Calculated properties

## tetragonal CaLa3Zn4 (P4/mmm)
r2SCAN meta-GGA results
shortest Ca–Zn bond length: 3.21 Å
shortest La–Zn bond length: 3.21 Å